formula  space group  method  result
C5H5BrCuN3O2  P2_1/c, no. 14  r2SCAN+rVV10  elastic stiffness C44 9.7 GPa; elastic stiffness C55 6.5 GPa; elastic stiffness C66 2.3 GPa; elastic stiffness C15 0.4 GPa; elastic stiffness C25 -1.4 GPa; elastic stiffness C35 8.4 GPa
AgIrSc2C  P4/mmm, no. 123  r²SCAN  elastic stiffness C11 246 GPa; elastic stiffness C12 38.5 GPa; elastic stiffness C13 76.6 GPa; elastic stiffness C33 509 GPa; elastic stiffness C44 57.3 GPa; elastic stiffness C66 47.1 GPa
Sr2Sn(OH)8  P21/c  r2SCAN+rVV10  elastic stiffness C46 2.0 GPa
Fe8Zr3Hf  R3m, no. 160  r²SCAN  elastic stiffness C11 264 GPa; elastic stiffness C12 81.5 GPa; elastic stiffness C13 73.9 GPa; elastic stiffness C33 271 GPa; elastic stiffness C44 82.3 GPa; elastic stiffness C14 -11.5 GPa